First-principles data

Within BLYP, CsOs2O6 (Fd-3m) is found to have a unit-cell volume of 1110 Å³ and a number of atoms in the cell of 72.